formula & space group & theory & result \\
\hline
orthorhombic Pb4Sn2Sb2O13 & #44 & PBEsol & volume of the conventional unit cell (Z = 2) 598.4 Å³ \\
triclinic Ag4In4TeSe7 & #1 & r2SCAN & volume of the conventional unit cell (16 atoms) 463.4 Å³; volume per atom 28.96 Å³ \\
orthorhombic Y2Pt & #36 & r2SCAN & volume of the conventional unit cell (12 atoms) 314.8 Å³ \\
hexagonal Ti3Cu2In3 & #189 & r2SCAN+rVV10 & volume of the conventional unit cell 136.4 Å³; number of atoms in the cell 8; volume per atom 17.04 Å³ \\